Calculated properties

Crystal  Space group  Theory  Result
MgCu2Au2  No. 12  r²SCAN  avg. Bader charge (Mg) 1.63 e; avg. Bader charge (Cu) 0.03 e; avg. Bader charge (Au) -0.84 e
Y3Rh4P4  Immm  r²SCAN  avg. Bader charge (Y) 1.72 e; avg. Bader charge (Rh) -0.42 e; avg. Bader charge (P) -0.87 e
K3Zn2F7  No. 139  r²SCAN  avg. Bader charge (K) 0.89 e; avg. Bader charge (Zn) 1.51 e; avg. Bader charge (F) -0.81 e
CaCuGa6  No. 123  r²SCAN  avg. Bader charge (Ca) 1.40 e; avg. Bader charge (Cu) -0.41 e; avg. Bader charge (Ga) -0.16 e